compound; symmetry; functional; result
plutonium selenide; R-3m, #166; r²SCAN; "mean atoms-in-molecules (AIM) charge on Pu 1.41 e; mean atoms-in-molecules (AIM) charge on Se -1.41 e"
KInS2; R-3m, #166; r²SCAN; "mean atoms-in-molecules (AIM) charge on K 0.80 e; mean atoms-in-molecules (AIM) charge on In 1.45 e; mean atoms-in-molecules (AIM) charge on S -1.13 e"
Sr3Pd2Au2Sn4; Immm, #71; r²SCAN; "mean atoms-in-molecules (AIM) charge on Sr 1.45 e; mean atoms-in-molecules (AIM) charge on Pd -0.80 e; mean atoms-in-molecules (AIM) charge on Au -1.15 e; mean atoms-in-molecules (AIM) charge on Sn -0.12 e"
La2YNi2B2N3; I4/mmm, #139; r²SCAN; "mean atoms-in-molecules (AIM) charge on La 1.70 e; mean atoms-in-molecules (AIM) charge on Y 1.95 e; mean atoms-in-molecules (AIM) charge on Ni -0.14 e; mean atoms-in-molecules (AIM) charge on B 0.48 e; mean atoms-in-molecules (AIM) charge on N -2.01 e"